Simulation summary

r2SCAN meta-GGA gives Ga2InZr (P4/mmm) a first-neighbor distance r(In–Ga) of 2.96 Å and a first-neighbor distance r(Zr–Ga) of 2.96 Å.

r2SCAN+rVV10 predicts that Ba5I4Pb (I4/m) has a density of states at the Fermi energy including spin-orbit interaction of 0.45 per eV per atom.

r2SCAN+SOC predicts that electrons in GeSiS4 (I-4) has a Seebeck coefficient at 600 K and a carrier concentration of 1e+18 cm⁻³ of -598 μV K⁻¹, a Seebeck coefficient at 600 K and a carrier concentration of 1e+19 cm⁻³ of -400 μV K⁻¹, a Seebeck coefficient at 600 K and a carrier concentration of 1e+20 cm⁻³ of -211 μV K⁻¹ and a Seebeck coefficient at 600 K and a carrier concentration of 1e+21 cm⁻³ of -80 μV K⁻¹.

r2SCAN+SOC predicts that BiO12Y6 (R-3) has a density of states within about 0.4 eV of the Fermi energy of 0.577 states/eV per atom.

r2SCAN+rVV10 shifted to the HSE06 gap predicts that Cd3In2Se3S3 (R3) has a calculated energy difference ΔE (absorption onset minus band gap) of 0.05 eV, an absorption threshold for vertical transitions at α = 10 μm⁻¹ of 3.48 eV, a 589 nm absorption coefficient due to k-conserving transitions of 2.7 per μm and an ideal solar cell efficiency η (thickness L = 0.5 μm, direct absorption) of 23.5 %.

r2SCAN+rVV10 gives AuK3Se2 (R-3c) a stiffness coefficient c11 of 29.6 GPa, a stiffness coefficient c12 of 15.8 GPa, a stiffness coefficient c13 of 14.3 GPa, a stiffness coefficient c33 of 40.0 GPa, a stiffness coefficient c44 of 8.7 GPa and a stiffness coefficient c14 of 0.3 GPa.

r2SCAN meta-GGA predicts that BaH3N3NaO6P3 (C2/m) has a B/G of 1.96, a longitudinal speed of sound of 5.08 km s⁻¹, a shear-wave speed cs of 2.80 km s⁻¹, an average sound velocity of 3.12 km s⁻¹, a Debye temperature θD of 408 K and a minimum lattice contribution to the thermal conductivity of 1.1 W/(m K).

r2SCAN meta-GGA gives O12Sc4Ti3 (P1) (remark: signs depend on the cell's orientation) a Pockels tensor component r42 of 0.33 pm/V, a Pockels tensor component r41 of 0.28 pm/V, a Pockels tensor component r63 of -0.18 pm/V, a Pockels tensor component r23 of -0.17 pm/V, a Pockels tensor component r52 of -0.16 pm/V and a Pockels tensor component r22 of 0.01 pm/V.